Computed values

r²SCAN+rVV10 with HSE06 band edges run on SiGe (110) [F4̄3m] covered by SrMg₂Bi₂ (101̄1) [P3̄m1] finished: conduction offset (film less substrate) = -0.15 eV